Computed values

rMS-RPBEl predicts that Ce2IrGe [P21/m] (remark: another spin order may be lower) has a magnetic moment of 1.04 μB per formula unit.

r²SCAN gives rhombohedral Be2AlF7 [R-3, rhombohedral] a magnetic moment of 0.00 μB per formula unit.